Crystal	Space group	System	Functional	Electron mobility (μe) of the cell's absorber [cm²/Vs]	Hole drift mobility in the PV cell [cm²/Vs]
Ag2BeSiTe4	I-4	-	AMSET (on r²SCAN's bands)	218.8	194.8
lithium zinc indium telluride (LiZn₂InTe₄)	I4̄	light: lamp, lifetime: 1, gap: HSE06, bands: semilocal	AMSET (on r²SCAN's bands)	341.8	48.7
Sr₃AsN	Pnma	light: sun, lifetime: 1, gap: HSE06, bands: semilocal	AMSET (on r²SCAN's bands)	29.8	9.3
titanium tin oxide (TiSn₉O₂₀)	C2/m	-	AMSET (on r²SCAN's bands)	224.7	15.6